Q: What does PET-MAD-S 1.6 (machine-learned potential) give for RhCd (P6₃/mmc)?
A: The unit cell volume (4 atoms) is 79.17 Å³.

Q: What does SevenNet-l3i5 (machine-learned potential) give for titanium monoxide (P6̄2m)?
A: The unit cell volume (6 atoms) is 62.92 Å³.

Q: What does PET-OMat-S (machine-learned potential) give for Rb₃NaI₄ (Cmmm)?
A: The unit cell volume is 768.8 Å³, the number of atoms in the cell is 16 and the volume per atom is 48.05 Å³.

Task: estimate the PBEsol result for Hf₃Sn₃N₈ (R3̄m).
Answer: unit cell volume (hexagonal axes) 551.5 Å³, number of atoms in the cell 42 and volume per atom 13.13 Å³

Task: estimate the HSE06 result for Co₃Ag₆Sn₂Bi (P3m1) (remark: doubtful).
Answer: unit cell volume (12 atoms) 224.2 Å³

Task: estimate the r2SCAN+rVV10 result for Hf4NiPd7Al4 (P-43m).
Answer: unit cell volume 253.3 Å³ and number of atoms in the cell 16

Q: What does PBEsol give for CaSiOSe₂ (P2₁2₁2₁)?
A: The unit cell volume is 428.0 Å³ and the number of formula units Z is 4.

Q: What does PBEsol give for Ba6Bi3O (Cmc21)?
A: The unit cell volume (40 atoms) is 1773 Å³ and the volume per atom is 44.33 Å³.

Q: What does LDA give for SrAlS₂F (P4/mmm)?
A: The unit cell volume is 85.81 Å³ and the number of formula units Z is 1.

Q: What does r2SCAN+SOC give for Ni₂GeS₄ (Fd3̄m)?
A: The unit cell volume is 933.3 Å³, the number of formula units Z is 8 and the volume per atom is 16.67 Å³.

Task: estimate the HISS result for LiIrS₂ (P3̄m1).
Answer: unit cell volume (Z = 1) 62.83 Å³ and volume per atom 15.71 Å³

Q: What does WC give for AgAl₃ (Cmmm)?
A: The unit cell volume (8 atoms) is 130.8 Å³.

Q: What does PBE+D3(BJ) give for AgAlOSe (R3m)?
A: The unit cell volume (hexagonal axes) is 200.3 Å³ and the number of atoms in the cell is 12.

Task: estimate the r2SCAN result for Nb₅Si₂ (Cmmm).
Answer: unit cell volume 708.1 Å³, number of formula units Z 6 and volume per atom 16.86 Å³

Q: What does HSE06 give for La₄H₁₁F (Cm)?
A: The unit cell volume (Z = 2) is 394.1 Å³ and the volume per atom is 12.32 Å³.

Task: estimate the r2SCAN result for MnBiO4 (I41/amd).
Answer: unit cell volume (24 atoms) 335.0 Å³